compound	symmetry	method	result
ThNAt	P4/nmm	r²SCAN+D4	volume of the unit cell (Z = 2) 166.9 Å³
CaBaSiS4	P21/m	DFT-PBEsol	volume of the unit cell (14 atoms) 334.6 Å³
Al6Cu2AgPt	P3m1	HSE03+SOC	volume of the unit cell 159.2 Å³; number of atoms in the cell 10
NbGaO3	Cm	DFT-r2SCAN	volume of the unit cell (40 atoms) 529.2 Å³
In2GaP3	P-3m1	DFT (LDA)	volume of the unit cell 113.6 Å³; number of formula units Z 1
BiSn2Au	R3m	MACE-MPA-0 (machine-learned potential)	volume of the unit cell (hexagonal axes, Z = 3) 336.7 Å³; volume per atom 28.06 Å³
RuPtSbTe3	P21	r²SCAN+rVV10	volume of the unit cell 273.4 Å³; number of atoms in the cell 12
SbVO4	C2	DFT-HSE06	volume of the unit cell 213.6 Å³; number of formula units Z 2; volume per atom 17.80 Å³
Ti4GeN2O	Amm2	MACE-MPA-0 (machine-learned potential)	volume of the unit cell (Z = 2) 178.1 Å³
AgCNSe	Pnnm	DFT-r2SCAN	volume of the unit cell 357.1 Å³; number of formula units Z 4
B2S3	C2/m	optB86b-vdW	volume of the unit cell 360.6 Å³; number of atoms in the cell 20; volume per atom 18.03 Å³
Pd2Ni6GeSi7	Pm	MACE-MPA-0 (machine-learned potential)	volume of the unit cell 207.3 Å³; number of atoms in the cell 16; volume per atom 12.96 Å³
MoTeO6	P21/c	r²SCANh	volume of the unit cell (32 atoms) 383.0 Å³
IrRh3Cu3	P63/m	DFT-r2SCAN	volume of the unit cell (14 atoms) 181.9 Å³
CaB2O4	Cccm	DFT-r2SCAN	volume of the unit cell 268.8 Å³; number of formula units Z 4; volume per atom 9.600 Å³
CaClI	C2/m	SevenNet-l3i5+D3(BJ) (machine-learned potential)	volume of the unit cell (Z = 4) 404.5 Å³; volume per atom 33.71 Å³
Ga4P3N	P-43m	DFT-PBEsol	volume of the unit cell (Z = 1) 140.9 Å³; volume per atom 17.61 Å³
Ni4Ru	Immm	DFT-r2SCAN	volume of the unit cell (10 atoms) 111.1 Å³
CoIrLa6	R-3	PET-OMat-S (machine-learned potential)	volume of the unit cell (hexagonal axes, 24 atoms) 821.0 Å³; volume per atom 34.21 Å³
stannite ZnCu2SiTe4	I-42m	DFT-r2SCAN	volume of the unit cell (16 atoms) 425.4 Å³
In3CuLa	I4mm	DFT-r2SCAN	volume of the unit cell 239.5 Å³; number of atoms in the cell 10
Pt9PdSb2Se6	P1	DFT-r2SCAN	volume of the unit cell (Z = 1) 350.3 Å³
AlGaSb2	R3m	DFT-PBE	volume of the unit cell (hexagonal axes) 361.9 Å³; number of formula units Z 3
Zr2CsCl9	P2/c	r²SCAN+rVV10	volume of the unit cell (24 atoms) 687.1 Å³